Calculated properties

Task: estimate the r2SCAN+rVV10 result for orthorhombic BeAl2SnAs4 [Pmn2_1].
Answer: magnetic moment 0.00 μB/formula unit